First-principles data

Within SevenNet-l3i5 (machine-learned potential), Ba$_{2}$CaPbZr$_{4}$O$_{12}$ (space group I4/mmm, tetragonal) is found to have a volume of the unit cell of 601.9 Å³ and a number of atoms in the cell of 40. Within PET-OMat-S (machine-learned potential), HgMnSSe (space group R3m, rhombohedral) is found to have a volume of the unit cell (hexagonal axes) of 284.8 Å³, a number of formula units Z of 3 and a volume per atom of 23.74 Å³. tetragonal potassium manganese tungsten oxide (K2MnWO5) (space group P4mm) was studied in r²SCAN+U, where its volume of the unit cell (9 atoms) equals 126.5 Å³ and its volume per atom equals 14.05 Å³. Within PBEsol, Li$_{2}$Sn$_{3}$PbTe$_{6}$ (space group C2/m, monoclinic) is found to have a volume of the unit cell of 688.8 Å³, a number of formula units Z of 2 and a volume per atom of 28.70 Å³. TiTaSi (space group I4/mmm, tetragonal) was studied in r2SCAN, where its volume of the unit cell equals 186.8 Å³, its number of atoms in the cell equals 12 and its volume per atom equals 15.57 Å³. In$_{3}$ScN$_{4}$ (space group P3m1, trigonal) was studied in MACE-MPA-0 (machine-learned potential), where its volume of the unit cell equals 125.5 Å³ and its number of formula units Z equals 1. rocksalt SnTe (space group Fm$\bar{3}$m, cubic) was studied in PBE, where its volume of the unit cell (Z = 4) equals 263.1 Å³ and its volume per atom equals 32.88 Å³. Within PBEsol, Sc$_{2}$InGaO$_{6}$ (space group Cm, monoclinic) is found to have a volume of the unit cell (20 atoms) of 235.4 Å³. Ti$_{2}$S (space group Pnnm, orthorhombic) was studied in r2SCAN, where its volume of the unit cell (Z = 12) equals 525.6 Å³. Li2TaNbO6 (space group R3) was studied in PBEsol, where its volume of the unit cell (hexagonal axes) equals 332.3 Å³ and its number of formula units Z equals 3. Within PET-OMAD-S (machine-learned potential), Ag (space group Fm-3m) is found to have a volume of the unit cell of 66.41 Å³, a number of atoms in the cell of 4 and a volume per atom of 16.60 Å³. SrZn$_{2}$ (space group P6$_{3}$/mmc, hexagonal) was studied in MACE-MPA-0 (machine-learned potential), where its volume of the unit cell (12 atoms) equals 274.2 Å³. Within r²SCANh, B2 MgAg (space group Pm$\bar{3}$m, cubic) is found to have a volume of the unit cell (Z = 1) of 36.06 Å³. GaAl$_{5}$As$_{6}$ (space group Cm, monoclinic) was studied in PBE, where its volume of the unit cell equals 567.6 Å³, its number of atoms in the cell equals 24 and its volume per atom equals 23.65 Å³. CaMgZn$_{2}$O$_{4}$ (space group Cmmm, orthorhombic) was studied in r2SCAN, where its volume of the unit cell (16 atoms) equals 168.5 Å³. Within r2SCAN, LiCa$_{2}$AlH$_{2}$ (space group P$\bar{4}$m2, tetragonal) is found to have a volume of the unit cell of 118.4 Å³ and a number of atoms in the cell of 6. Within PET-OMat-S (machine-learned potential), PdPtSi$_{2}$ (space group P2$_{1}$/m, monoclinic) is found to have a volume of the unit cell (Z = 2) of 121.7 Å³. Within PBEsol, HfSe2 (space group Fm-3m) is found to have a volume of the unit cell of 271.5 Å³ and a number of formula units Z of 4. LaCuAl$_{3}$ (space group I4mm, tetragonal) was studied in r2SCAN, where its volume of the unit cell (10 atoms) equals 196.0 Å³. Within MACE-MPA-0 (machine-learned potential), TiNbMo$_{5}$ (space group Fmm2, orthorhombic) is found to have a volume of the unit cell (28 atoms) of 451.0 Å³. Within PET-OMat-S+D3(BJ) (machine-learned potential), MgZnPbMnO$_{6}$ (space group R3, rhombohedral) is found to have a volume of the unit cell (hexagonal axes, 30 atoms) of 333.7 Å³. Mo2Si2P5 (space group R3m) was studied in r²SCAN+D4, where its volume of the unit cell (hexagonal axes) equals 472.8 Å³ and its number of formula units Z equals 3. VF$_{3}$ (space group P6/mmm, hexagonal) was studied in r2SCAN, where its volume of the unit cell equals 186.1 Å³ and its number of formula units Z equals 3. Rb$_{3}$(O$_{2}$)F$_{5}$ (space group Cc, monoclinic) was studied in r2SCAN, where its volume of the unit cell equals 900.0 Å³, its number of atoms in the cell equals 40 and its volume per atom equals 22.50 Å³. TaNb$_{4}$Ge$_{3}$ (space group I4/mcm, tetragonal) was studied in r²SCAN+D3(BJ), where its volume of the unit cell equals 525.2 Å³ and its number of formula units Z equals 4. tetrarooseveltite (BiAsO$_{4}$) was studied in LDA, where its volume of the unit cell (Z = 4) equals 293.5 Å³. Li$_{4}$Hf$_{4}$Os$_{3}$ (space group I4/mmm, tetragonal) was studied in r2SCAN, where its volume of the unit cell (22 atoms) equals 405.5 Å³. Within LDA, ordered In$_{0.75}$Al$_{0.25}$As (space group I$\bar{4}$2m, tetragonal) is found to have a volume of the unit cell of 417.3 Å³ and a number of atoms in the cell of 16. ScZr$_{8}$ (space group P6/mmm, hexagonal) was studied in PBEsol, where its volume of the unit cell equals 199.6 Å³, its number of formula units Z equals 1 and its volume per atom equals 22.18 Å³. Within PBEsol, Mg$_{2}$H$_{2}$GeO$_{5}$ (space group Imm2, orthorhombic) is found to have a volume of the unit cell of 492.6 Å³ and a number of atoms in the cell of 40. Within PBEsol, Sr2HfTiO6 (space group P4mm) is found to have a volume of the unit cell of 129.3 Å³, a number of atoms in the cell of 10 and a volume per atom of 12.93 Å³. Within HSE06, YO(OH) (space group Pmn2$_{1}$, orthorhombic) is found to have a volume of the unit cell of 92.40 Å³ and a number of atoms in the cell of 8.